Within r2SCAN+D3(BJ), NbPt3Se6Te2 (space group P3m1) is found to have a unit-cell volume (12 atoms) of 271.6 Å³. cubic Rb₃AsSe₄ (space group I4̄3m) was studied in LDA, where its unit-cell volume equals 505.3 Å³ and its number of atoms in the cell equals 16. Within HSE, monoclinic YBa₂SrTe₄ (space group P2/m) is found to have a unit-cell volume (Z = 1) of 298.9 Å³. rhombohedral Hg₆AgAu (space group R3̄m) was studied in GGA-PBE, where its unit-cell volume (hexagonal axes) equals 619.3 Å³ and its number of formula units Z equals 3. Within PET-OMat-S (machine-learned potential), tetragonal Eu₃BaH₄Cl₄ (space group I4mm) is found to have a unit-cell volume (Z = 2) of 484.3 Å³. Within r²SCAN, tetragonal In₄GeS₃ (space group I4/mmm) is found to have a unit-cell volume (16 atoms) of 354.2 Å³. Within r2SCAN+rVV10, HfTc2Sb (space group Fm-3m) is found to have a unit-cell volume (16 atoms) of 266.1 Å³. Mn3Pt (space group Pm-3m) was studied in r2SCAN+rVV10 (remark: not the ground state; doubtful), where its unit-cell volume equals 60.16 Å³, its number of formula units Z equals 1 and its volume per atom equals 15.04 Å³. Within r2SCAN+rVV10, tetragonal CuFr₂O₂ (space group I4/mmm) is found to have a unit-cell volume of 266.0 Å³ and a number of formula units Z of 2. hexagonal Rh₃Nb (space group P6₃/mmc) was studied in HISS+SOC, where its unit-cell volume (8 atoms) equals 112.7 Å³. Within r²SCAN, MgZnHfO4 (space group Imma) is found to have a unit-cell volume (28 atoms) of 325.4 Å³. rhombohedral MnTl₃O₆ (space group R3̄) was studied in r²SCAN, where its unit-cell volume (hexagonal axes) equals 817.2 Å³ and its number of formula units Z equals 6. Within r²SCAN, tetragonal AuHfN (space group I4/mmm) is found to have a unit-cell volume of 192.7 Å³, a number of atoms in the cell of 12 and a volume per atom of 16.06 Å³. rhombohedral VBi₂LiO₆ (space group R3) was studied in r²SCAN, where its unit-cell volume (hexagonal axes, 30 atoms) equals 373.2 Å³ and its volume per atom equals 12.44 Å³. triclinic W₂SrBa₃O₆F₈ (space group P1) was studied in GGA-PBEsol, where its unit-cell volume equals 299.3 Å³, its number of formula units Z equals 1 and its volume per atom equals 14.97 Å³. rhombohedral Be₄ZnTe₄S (space group R3m) was studied in HSE, where its unit-cell volume (hexagonal axes, 30 atoms) equals 655.8 Å³. Within PET-OMat-S+D3(BJ) (machine-learned potential), anatase titanium(IV) oxide (space group I4₁/amd) is found to have a unit-cell volume (Z = 4) of 137.9 Å³ and a volume per atom of 11.49 Å³. Within r2SCAN+SOC, tetragonal AuK₂Cl₄ (space group P4/mmm) is found to have a unit-cell volume (Z = 1) of 207.1 Å³. orthorhombic Au₅Pt (space group Cmmm) was studied in GGA-PBEsol, where its unit-cell volume equals 199.7 Å³ and its number of formula units Z equals 2. hexagonal GaNi₁₂Ti₃ (space group P6̄m2) was studied in r²SCAN, where its unit-cell volume equals 180.6 Å³ and its number of formula units Z equals 1. Within r²SCAN, Na2AlF5 (space group C2/m) is found to have a unit-cell volume of 192.3 Å³ and a number of formula units Z of 2. Within r²SCAN, cubic IrRhP (space group F4̄3m) is found to have a unit-cell volume of 168.7 Å³ and a number of formula units Z of 4. rhombohedral Cd₇S₅SeTe (space group R3m) was studied in MACE-MPA-0 (machine-learned potential), where its unit-cell volume (hexagonal axes, 42 atoms) equals 937.2 Å³. In6NP4As (space group P3m1) was studied in LAK, where its unit-cell volume equals 305.4 Å³, its number of atoms in the cell equals 12 and its volume per atom equals 25.45 Å³. Within HSE, tetragonal MnYC (space group P4₂/mmc) (remark: not the ground state; doubtful) is found to have a unit-cell volume of 102.9 Å³ and a number of atoms in the cell of 6. cubic Ni₇Ti (space group Fm3̄m) was studied in r²SCAN, where its unit-cell volume equals 351.4 Å³ and its number of atoms in the cell equals 32. rhombohedral Au₃NiO₆ (space group R3̄m) was studied in r2SCAN+U, where its unit-cell volume (hexagonal axes, 60 atoms) equals 1013 Å³. wolframite-type zinc tungsten oxide was studied in HSE, where its unit-cell volume equals 132.4 Å³, its number of formula units Z equals 2 and its volume per atom equals 11.03 Å³. Within r²SCAN, orthorhombic TcTi₁₅N₈ (space group Imm2) is found to have a unit-cell volume (Z = 2) of 585.1 Å³. Within HSE, monoclinic BiKO₂ (space group C2/c) is found to have a unit-cell volume (Z = 4) of 315.5 Å³. Within SevenNet-l3i5 (machine-learned potential), Sc6Zn6SnPb2 (space group C2/m) is found to have a unit-cell volume (Z = 2) of 591.9 Å³ and a volume per atom of 19.73 Å³. tetragonal PbNi₂Sc₂ (space group P4/mbm) was studied in r²SCAN, where its unit-cell volume equals 173.6 Å³ and its number of atoms in the cell equals 10.